With PBE, we obtain for covellite copper(II) sulfide (remark: the same as without the splitting, since it is a metal in PBE) a NAC-corrected ω_max at Γ of 428 cm⁻¹.
With B3LYP, we obtain for lithium nickel phosphate (LiNiPO4) (Pnma, no. 62) a NAC-corrected ω_max at Γ of 1170 cm⁻¹.